Computed values

Task: estimate the HSE06 with spin-orbit coupling where it matters, at 300 K result for In2MgGeN4 (No. 121).
Answer: m*_DOS,e (HSE06) 0.17 m₀

Q: What does HSE06 hybrid DFT give for wülfingite (zinc dihydroxide)?
A: The m*_DOS,e (HSE06) is 0.45 m₀, the Nv*K* (electrons, HSE06) is 1, the HSE06 electron effective mass along the lightest direction is 0.44 m₀, the me* (HSE06, heaviest direction) is 0.46 m₀, the minimum vertical separation between the two lowest conduction bands near the CBM (HSE06) is 2.39 eV and the assured electron Fermi-surface complexity factor Nv*K* at the HSE06 level is 1.

Task: estimate the HSE06 with spin-orbit coupling where it matters, at 300 K result for Zn4Se3S (R3m).
Answer: m*_DOS,e (HSE06) 0.16 m₀

Task: estimate the HSE06 with spin-orbit coupling where it matters, at 300 K result for chalcopyrite MgSiP2 (I-42d) (carriers: electrons).
Answer: m*_DOS,e (HSE06) 0.35 m₀